{"formula": "CoCr2SnO6", "sg": "R3", "xc": "PBEsol", "remark": "another spin order may be lower", "total spin moment [μB/formula unit]": 3.0}